First-principles data

Crystal, Symmetry, Method, Calculated least direct gap [eV]
Ni2BaS3, Cmcm, HSE06, 1.49
WRb2Br6, C2/m, HSE06, 1.33